Simulation summary

C6H10O5 in C2 | r2SCAN+rVV10 | ratio of bulk to shear moduli (K/G) 1.89 | compressional wave velocity 4.07 km s⁻¹ | shear wave velocity 2.27 km s⁻¹ | average speed of sound 2.52 km s⁻¹ | T_Debye 378 K | minimum lattice thermal conductivity κ_min 1.2 W/m-K
Ca6PdIn5 in Immm | r²SCAN (remark: metallic, and in good metals electrons carry most of the heat) | ratio of bulk to shear moduli (K/G) 2.08 | compressional wave velocity 3.77 km s⁻¹ | shear wave velocity 2.04 km s⁻¹ | average speed of sound 2.28 km s⁻¹ | T_Debye 226 K | minimum lattice thermal conductivity κ_min 0.48 W/m-K
triclinic C₂₆H₂₂Ag₂F₁₄O₄S₂ in P-1, No. 2 | r2SCAN+rVV10 | ratio of bulk to shear moduli (K/G) 2.50 | compressional wave velocity 3.13 km s⁻¹ | shear wave velocity 1.60 km s⁻¹ | average speed of sound 1.79 km s⁻¹ | T_Debye 243 K | minimum lattice thermal conductivity κ_min 0.73 W/m-K
rhombohedral GaInAg₂La₄ in R-3m, No. 166 | r²SCAN (remark: metallic, and in good metals electrons carry most of the heat) | ratio of bulk to shear moduli (K/G) 3.58 | compressional wave velocity 3.21 km s⁻¹ | shear wave velocity 1.45 km s⁻¹ | average speed of sound 1.63 km s⁻¹ | T_Debye 159 K | minimum lattice thermal conductivity κ_min 0.36 W/m-K
Cu3FeSe4 in P-43m | r²SCAN (remark: metallic, and in good metals electrons carry most of the heat) | ratio of bulk to shear moduli (K/G) 1.92 | compressional wave velocity 3.28 km s⁻¹ | shear wave velocity 1.82 km s⁻¹ | average speed of sound 2.02 km s⁻¹ | T_Debye 218 K | minimum lattice thermal conductivity κ_min 0.50 W/m-K
La2PdN in Cmcm | r²SCAN (remark: metallic, and in good metals electrons carry most of the heat) | ratio of bulk to shear moduli (K/G) 2.41 | compressional wave velocity 4.19 km s⁻¹ | shear wave velocity 2.16 km s⁻¹ | average speed of sound 2.42 km s⁻¹ | T_Debye 258 K | minimum lattice thermal conductivity κ_min 0.60 W/m-K
orthorhombic Zn₃AuRh₂ in Cmmm, No. 65 | r²SCAN (remark: metallic, and in good metals electrons carry most of the heat) | ratio of bulk to shear moduli (K/G) 2.47 | compressional wave velocity 4.77 km s⁻¹ | shear wave velocity 2.45 km s⁻¹ | average speed of sound 2.74 km s⁻¹ | T_Debye 339 K | minimum lattice thermal conductivity κ_min 0.93 W/m-K
tetragonal Ta₂La₃O₂N₅ in I4/mmm, No. 139 | r²SCAN | ratio of bulk to shear moduli (K/G) 2.04 | compressional wave velocity 6.27 km s⁻¹ | shear wave velocity 3.42 km s⁻¹ | average speed of sound 3.81 km s⁻¹ | T_Debye 468 K | minimum lattice thermal conductivity κ_min 1.2 W/m-K